First-principles data

compound & space group & case & functional & result \\
\hline
Ag2ScInS4 & I-4 & - & r2SCAN & lowest zone-center optical phonon frequency (negative if imaginary) 31.78 1/cm; direction-averaged optical dielectric constant 6.000; long-wavelength refractive index n$_∞$ averaged over polarisation directions 2.450; optical anisotropy Δn (n$_e$ − n$_o$) -0.007 \\
MgGeTe$_2$ & R-3m, no. 166 & - & AM05 & lowest zone-center optical phonon frequency (negative if imaginary) 75.04 1/cm \\
Ag$_3$Sb & Pmmn, no. 59 & under biaxial strain of +2.25% in the (010) plane & PBEsol & lowest zone-center optical phonon frequency (negative if imaginary) 47.47 1/cm \\
MgHgTe$_2$ & P-4m2, no. 115 & under biaxial strain of -1% in the (001) plane & r2SCAN & lowest zone-center optical phonon frequency (negative if imaginary) 29.81 1/cm \\